Computed values

formula  space group  method  result
tantalum chromium vanadium nitride (Ta$_2$CrV$_2$N$_5$)  P3m1  GGA-PBEsol  volume of the conventional unit cell (Z = 1) 92.69 Å³
Ag$_2$CdSiSe$_2$Te$_2$  C2  PBEsol0  volume of the conventional unit cell 439.5 Å³; number of atoms in the cell 16; volume per atom 27.47 Å³
potassium lithium indium fluoride (KLi$_2$InF$_6$)  R$\bar{3}$  HSE  volume of the conventional unit cell (hexagonal axes) 456.2 Å³; number of formula units Z 3
KGa$_2$ intermetallic  Imma  r²SCAN  volume of the conventional unit cell 292.0 Å³; number of atoms in the cell 12